Calculated properties

## In2Sn25S51 (space group P3)
HSE06+D3 results
average volume per atom: 21.7 Å³ per atom

## Cs2KTlBr6 (space group Fm-3m)
r2SCAN+rVV10 results
energy above hull (E_hull): 34 meV/atom
cohesive energy: 2.85 eV atom⁻¹
density ρ: 4.26 g/cm³
heat of formation with spin-orbit effects included: -1.465 eV atom⁻¹

## Hf1 Ru1 Ti1 (space group Imma, no. 74)
r²SCAN results
Hf 5d orbital occupancy per atom: 3.0
occupied Hf 5d band centre relative to E_F: -1.79 eV
Ti 3d orbital occupancy per atom: 2.9
occupied Ti 3d band centre relative to E_F: -1.71 eV
Ru 4d orbital occupancy per atom: 7.3
occupied Ru 4d band centre relative to E_F: -2.64 eV

## B2 Ba2 Ca1 Pt7 (space group R-3m, no. 166)
r²SCAN results
CIE 1976 lightness: 76
CIELAB red-green coordinate a*: 3
CIELAB b* (+ yellow, − blue): 5
CIE 1976 a,b chroma: 6

## In1 La1 Zn3 (space group Cmme, no. 67)
r²SCAN results
average volume per atom: 21.0 Å³ per atom

## In1 Rh4 Zn3 (space group R-3m, no. 166)
r²SCAN results
Rh–Zn nearest-neighbor distance: 2.56 angstrom
Rh–In nearest-neighbor distance: 2.66 angstrom

## Ni1 P3 Si2 (space group Imm2, no. 44)
r²SCAN results
G: 62.3 GPa
E-modulus: 158 GPa
negative ratio of transverse to axial strain: 0.27
density ρ: 3.35 g/cm³
modulus of hydrostatic compression: 115 GPa
universal anisotropy factor A_U: 0.51

## Ti6NbSn (space group Amm2)
r²SCAN results
net magnetization: 0.00 μ_B/atom

## Cs2 I2 O1 Rb2 (space group I4/mmm, no. 139)
r2SCAN+rVV10 results
principal component of the electric field gradient at the cesium site: -13.2 ×10²¹ V/m²
quadrupole asymmetry parameter for cesium: 0.00
absolute value of the nuclear quadrupole coupling constant of cesium: 1.09 MHz
highest NQR transition frequency for Cs: 0.235 MHz
principal component of the electric field gradient at the rubidium site: -15.9 ×10²¹ V/m²
quadrupole asymmetry parameter for rubidium: 0.17

## O6 Pd1 Sr2 Ti1 (space group I4/m, no. 87), electron transport
r2SCAN + SOC results
remark: The undoped crystal's own electrons and holes change the coefficient by 10 μV/K or more up to 10¹⁸ per cm³ at 900 K, and the second set's often at heavier doping and lower temperature too. Those values hang on the gap, and on giving electrons and holes the same relaxation time. r2SCAN usually makes a gap too narrow. HSE06 gives these bands a gap of 2.27 eV
Seebeck coefficient α for a doping density of 1e+18/cm³ at 600 K: -651 μV/K
Seebeck coefficient α for a doping density of 1e+19/cm³ at 600 K: -454 μV/K
Seebeck coefficient α for a doping density of 1e+20/cm³ at 600 K: -262 μV/K
Seebeck coefficient α for a doping density of 1e+21/cm³ at 600 K: -96 μV/K

## Co1 Ir2 Mn1 Ta2 Zn2 (space group P-4m2, no. 115)
r²SCAN results
unsigned on-site spin magnetic moment (Mn, w/ SOC): 3.52 Bohr magnetons
unsigned on-site spin magnetic moment (Co, w/ SOC): 1.68 Bohr magnetons
total spin moment M_spin with spin–orbit coupling (SOC): 1.74 μB per formula unit

## AuAgSb4 (space group P2/m)
PET-OMAD-S (machine-learned potential) results
lowest q = 0 optical phonon frequency ν_opt (minus sign if imaginary): 56.12 cm^-1